At the DFT (r2SCAN) level, TaNiP8 [P-31c] shows an average Bader charge of Ta of 1.55 e, an average Bader charge of Ni of 0.24 e and an average Bader charge of P of -0.22 e.